r2SCAN+rVV10+SOC predicts that La2Au6Al intermetallic (P-3m1) has a conventional cell volume of 190.0 Å³, a number of atoms in the cell of 9 and a volume per atom of 21.12 Å³.